With r²SCAN+rVV10, we obtain for TlBS<sub>2</sub> [R-3c] a formation energy of -0.53 eV/atom.
Calculations on PrMn7O12 [C2/m] with HSE06 (remark: 4f levels left out) yield a calculated gap of one spin of 4.82 eV.
With r2SCAN, we obtain for SrInAl [C2/m] an elastic constant (C11) of 85.7 GPa, an elastic constant (C12) of 27.3 GPa, an elastic constant (C13) of 19.2 GPa, an elastic constant (C22) of 84.4 GPa, an elastic constant (C23) of 23.8 GPa and an elastic constant (C33) of 82.0 GPa.
Calculations on Sr2Hf3O8 [C2/m] with r2SCAN yield a static dielectric constant of 14.2.
Calculations on Ca<sub>3</sub>AlSb<sub>3</sub> [Pnma] with r²SCAN+rVV10 yield a field gradient Vzz (Al) of -0.191 ×10²¹ V/m², a field gradient's asymmetry (Al) of 0.98, a quadrupole coupling size (Al) of 0.678 MHz and a highest NQR line (Al) of 0.180 MHz.
With r²SCAN+rVV10, we obtain for Ca<sub>3</sub>BiN (100) on Y<sub>2</sub>Si<sub>2</sub>O<sub>7</sub> (010) a work of separation of 1.44 J/m², a shortest distance across of 2.08 Å and an interface dipole of 0.17 eV.
Calculations on BaInAs [P3m1] (on the lattice of BaInSb) with HSE06 yield a calculated smallest direct gap of 1.052 eV.
Calculations on Ba<sub>3</sub>Sc<sub>2</sub>Ge<sub>4</sub>O<sub>14</sub> [C2] with r2SCAN yield an electron Frohlich coupling of 2.52, an electron polaron binding of 135 meV, an electron polaron mass of 0.77 m_e, a hole Frohlich coupling of 13.9 and a mean longitudinal polar phonon of 52 meV.
Calculations on Cs<sub>2</sub>KMo<sub>3</sub>F<sub>12</sub> [R-3m] with r²SCAN+U yield an other spins edge below the valence band top of 0.30 eV and an other spins edge above the conduction band bottom of 0.11 eV.
With r²SCAN+rVV10, we obtain for KHSO<sub>5</sub>·H<sub>2</sub>O [C2/c] a mean Bader charge (K) of 0.90 e, a mean Bader charge (H) of 0.64 e, a mean Bader charge (S) of 3.97 e and a mean Bader charge (O) of -1.13 e.
With r²SCAN+rVV10, we obtain for RaFe<sub>2</sub>Se<sub>4</sub> [I4/m] (at 600 K) a lattice thermal conductivity of 0.67 W/(m K), an isotopically pure lattice thermal conductivity of 0.67 W/(m K), a lattice thermal conductivity in 100 nm grains of 0.61 W/(m K), a lattice thermal diffusivity of 0.42 mm²/s, an isochoric heat capacity of 1.58 MJ/(m³ K) and a heat capacity weighted anharmonic linewidth percent of frequency of 7.6.
With r2SCAN, we obtain for Sr2ScCrAsO3 [P4/nmm] a percent change of axes for 1 percent of volume (a) of 0.26 and a percent change of axes for 1 percent of volume (c) of 0.49.